First-principles data

Crystal  Symmetry  Method  Incompressibility [GPa]
Cu3Mo2O10  P21/c  r2SCAN  36
Hf5Au3  P4/mmm  r2SCAN  145
AuTi4N2S  P-6m2  r2SCAN  190
Y-Pd-Ga compound YPd3Ga2  P6/mmm  r2SCAN  135
Sc-Ni-Cu compound Sc6NiCu5  Cmmm  r2SCAN  99
ordered W0.25Mo0.75S1.75Se0.25  P3m1  r²SCAN+D3(BJ)  59
Ru-Cr-Al compound Ru2CrAl  P4/mmm  r2SCAN  235
BaScPd2Ga2  P-3m1  r2SCAN  68